Computed values

1. copper tantalum niobium selenide (Cu₆TaNbSe₈) (F-43m), selenium vacancy, at (0.62, 0.62, 0.62) on a 16e lattice site: r2SCAN with HSE06 band edges unpaired electrons (charge +1) 1, unpaired electrons (charge 0) 0.00, unpaired electrons (charge -1) 1
2. wurtzite GaN: r2SCAN mean linear thermal expansion at 300 K 3.9 ppm/K, mean linear thermal expansion from 300 to 1000 K 5.4 ppm/K, fully quasi harmonic thermal expansion at 300 K 4.0 ppm/K, mean Gruneisen parameter at 300 K 0.88, thermal pressure at 300 K 2.2 MPa/K, zero point swelling 0.69 % of volume; vs observed: linear thermal expansion coefficient = 5.59 10⁻⁶/K (hexagonal)
3. titanium tin oxide (Ti₇Sn₃O₂₀) (Cmmm): r2SCAN mean electronic permittivity 5.93
4. face-centered cubic Pd, biaxially strained by +0.8% in the (110) plane: r2SCAN electron-phonon coupling constant λ 0.398, electrons' mean free path at 300 K 7.528 nm
5. cesium rubidium niobium telluride (CsRb₂NbTe₄) (I-42m): r2SCAN+rVV10 energy of formation -0.96 eV/atom
6. Pd-Ni-Cu-Sn compound Pd₄NiCuSn₂ (Pmmm): PBEsol elastic Debye temperature 319.3 K
7. molybdenum chromium boride (Mo₂Cr₃B₂) (C2/m): r2SCAN energy of formation -0.23 eV/atom
8. HgCd2Te3 (Cc), electrons: HSE06 with spin–orbit coupling Seebeck coefficient at 900 K (doping 1e+18 per cm³) -300 μV/K, Seebeck coefficient at 900 K (doping 1e+19 per cm³) -139 μV/K
9. K₃(S₂O₇)(HSO₄) (P2₁/c): HSE06 calculated least direct gap 7.33 eV, calculated band gap with spin-orbit coupling 7.33 eV
10. Y2CTe (R-3m): HSE06 calculated band gap 0.00 eV
11. K₂Pb(OH)₆ (R-3), electrons as charge carriers: r2SCAN with spin–orbit coupling highest power factor over relaxation time (300 K) 2.9 ×10¹⁰ W/(m K² s), highest power factor over relaxation time (600 K) 7.9 ×10¹⁰ W/(m K² s), highest power factor over relaxation time (900 K) 14 ×10¹⁰ W/(m K² s)
12. BeZnGe2As4 (I-42m): HSE06 volume 21.1 Å³/atom